## Pd₄YCaSi₂P₂ (P4mm, #99), 1 + 1 superlattice
DFT-PBEsol results
formation energy per atom: -1.0 eV atom⁻¹